First-principles data

We ran r²SCAN+rVV10 on PdY₆Sb₂ (space group #189) and found that its cell volume V (Z = 1) is 246.4 Å³.

We ran PBEsol on TiLiO₂ (space group #166) and found that its cell volume V (hexagonal axes) is 130.8 Å³, its number of formula units Z is 3 and its volume per atom is 10.90 Å³.

When Hg8Se3Te5 (space group P3m1) is calculated with Stillinger-Weber (force field), the conventional cell volume is 504.6 Å³ and the number of atoms in the cell is 16.

We ran r2SCAN on SnIrBa (space group #12) and found that its volume of the conventional unit cell is 345.0 Å³, its number of atoms in the cell is 12 and its volume per atom is 28.75 Å³.